Task: estimate the HSE06 result for the Rh-Sn-Pb compound Rh₄Sn₃Pb₅ (space group P-43m, no. 215).
Answer: unit cell volume 272.7 Å³ and number of formula units Z 1

Q: What does PBEsol give for lithium metatantalate (space group R-3c, no. 167)?
A: The cell volume V (hexagonal axes, Z = 6) is 317.9 Å³ and the volume per atom is 10.60 Å³.